We ran r2SCAN on rhombohedral Ba11O33Sb6Zr5 (space group R3m) and found that its magnetic moment is 0.00 μB/atom.

When NiRh2Cu (space group I-4m2) is calculated with r2SCAN, the magnetic moment is 0.00 μB/atom.